r²SCANh gives AlSiP3 (Pnma) a unit cell volume (20 atoms) of 354.0 Å³ and a volume per atom of 17.70 Å³.

DFT-r2SCAN predicts that Ti4PdZnGa10 (P4/mmm) has a conventional cell volume (Z = 1) of 241.6 Å³ and a volume per atom of 15.10 Å³.